When CuInCr4Te8 in F-43m is calculated with r2SCAN, the volume of the conventional unit cell is 1521 Å³ and the number of atoms in the cell is 56.

We ran HSE06 on TaGe in P3m1 and found that its volume of the conventional unit cell is 140.7 Å³, its number of formula units Z is 4 and its volume per atom is 17.59 Å³.

When BaTiSb2 in Cmcm is calculated with SCAN+rVV10, the unit cell volume (16 atoms) is 490.3 Å³.

When C6H3I3 in C2/c is calculated with r2SCAN+D3(BJ)+SOC, the unit-cell volume is 901.8 Å³ and the number of formula units Z is 4.

We ran r2SCAN on Sr4O2TeSe in Amm2 and found that its cell volume V (Z = 2) is 433.9 Å³.

When rhombohedral BiAlO3 in R3c is calculated with r2SCAN+rVV10, the conventional cell volume (hexagonal axes, Z = 6) is 329.7 Å³ and the volume per atom is 10.99 Å³.

We ran r2SCAN+rVV10 on NaAg2PSe4 in I-42m and found that its unit cell volume (16 atoms) is 397.4 Å³ and its volume per atom is 24.84 Å³.

We ran r2SCAN on antiperovskite Lu3InN in Pm-3m and found that its cell volume V (Z = 1) is 101.0 Å³.

We ran r2SCAN+U on BaCaCrF7 in P2_1/c and found that its volume of the unit cell is 566.4 Å³ and its number of atoms in the cell is 40.

When Li2Sr3Mg2Al2N6 in Cm is calculated with r2SCAN, the conventional cell volume (30 atoms) is 397.8 Å³.

We ran rev-vdW-DF2 on Ge2SbBiS5 in P3m1 and found that its unit-cell volume (9 atoms) is 206.4 Å³.

We ran r2SCAN+U on La2Gd2Cu2MnO10 in P21/c and found that its unit cell volume is 418.5 Å³ and its number of formula units Z is 2.